Computed values

TaCoSi in F-43m was studied in DFT-r2SCAN, where its unit-cell volume (Z = 4) equals 174.9 Å³. Hf4MnFe3 in P4/mmm was studied in DFT-r2SCAN, where its cell volume (8 atoms) equals 122.6 Å³. Al5 La1 Rh1 in P4/mmm, tetragonal was studied in DFT (LDA), where its volume of the conventional unit cell (Z = 1) equals 130.5 Å³. As1 Ca4 Sb1 in I4mm, tetragonal was studied in MACE-MPA-0 (machine-learned potential), where its volume of the conventional unit cell equals 359.0 Å³, its number of formula units Z equals 2 and its volume per atom equals 29.92 Å³. C8H7N3O3S in P-1, triclinic was studied in r2SCAN+rVV10, where its cell volume (44 atoms) equals 447.9 Å³ and its volume per atom equals 10.18 Å³. Al3 As2 Sb1 in P-3m1, trigonal was studied in rVV10, where its unit cell volume equals 126.9 Å³ and its number of atoms in the cell equals 6. Within DFT-PBEsol, Au6 In1 Sn1 in Cmmm, orthorhombic is found to have a volume of the conventional unit cell of 299.9 Å³ and a number of atoms in the cell of 16. Within DFT-PBE, Cl5 K1 Pb2 in P2_1/c, monoclinic (remark: it relaxed far from the starting structure) is found to have a conventional cell volume (32 atoms) of 937.9 Å³. N1 O1 Sc2 in C2/c, monoclinic was studied in DFT-PBEsol, where its unit cell volume equals 349.6 Å³ and its number of atoms in the cell equals 32. Ga1 Sb1 was studied in DFT-PBEsol, where its conventional cell volume equals 228.5 Å³ and its number of atoms in the cell equals 8. Within DFT-r2SCAN, CsTaTeO6 in P312 is found to have a unit cell volume of 164.7 Å³ and a number of formula units Z of 1. PtAlO4 in Cmmm was studied in DFT-PBEsol, where its unit cell volume (12 atoms) equals 119.0 Å³.